Calculated properties

r2SCAN predicts that MnCu2 [P-3m1] has a compression modulus of 124 GPa.